Calculated properties

| crystal | symmetry | system | theory | remark | result |
|---|---|---|---|---|---|
| Bi2OS2 | Cmc21, No. 36 | - | r2SCAN | - | largest component of the Pockels tensor 10.2 pm/V; (n³r)_max 256 pm/V; maximum electro-optic figure of merit n³r/ε (ε along the field) 8.93 pm/V |
| Fe4Co | I4/mmm, No. 139 | - | r2SCAN | - | reflectivity (450 nm) 50 %; reflectivity (550 nm) 52 %; reflectivity (633 nm) 55 %; reflectivity (650 nm) 56 % |
| RuAsSe | P21, No. 4 | small hole polaron | r2SCAN | no self-trapped carrier was found | E_ST 0.00 eV |
| SrAgZn | P4/nmm, No. 129 | - | r2SCAN | - | density 5.592 g/cm3; mean nearest-neighbor separation 2.900 Å; length of lattice vector a 4.579 Å; c 7.390 Å; ⟨d_NN⟩ (Ag site, 4-fold coordination) 2.692 Å |
| Tl4V2O7 | P-3m1, No. 164 | (10-10) facet, top layer 2 Tl, then O, from the bulk band edges | r2SCAN | - | CBM depth below vacuum 3.1 eV |
| Hf2Zn | I4/mmm, No. 139 | - | r2SCAN | - | CIE L* 77; a* value 0.00; b* (CIELAB color) -3; CIELAB chroma 3 |
| AgMgGaSe3 | Cm, No. 8 | - | r2SCAN+rVV10 with the gap of HSE06, with independent particles | - | maximum refractive index over all polarization directions at a wavelength of 1550 nm 2.51 |
| Ca3Ga3Al | C2/m | - | r2SCAN | - | elastic tensor component C44 40.5 GPa; elastic tensor component C55 34.3 GPa; elastic tensor component C66 35.3 GPa; elastic tensor component C15 0.0 GPa; elastic tensor component C25 0.9 GPa; elastic tensor component C35 0.0 GPa |